First-principles data

## Ba3Te4O11 (#2)
DFT-HSE06 results
calculated direct band gap: 4.48 eV

## ordered ZnTe0.5S0.5 (#8)
DFT-HSE06 results
calculated direct band gap: 2.10 eV
calculated energy gap including spin-orbit interaction: 1.99 eV
calculated E_g^dir (with SOC): 1.99 eV
observed: ZnTe0.5S0.5 (alloy): band gap = 2.36 eV

## Na2CaEuF8 (#119)
DFT-HSE06 results
calculated direct band gap: 0.73 eV

## YMgB5O10 (#14)
DFT-HSE06 results
calculated direct band gap: 8.00 eV
calculated energy gap including spin-orbit interaction: 7.96 eV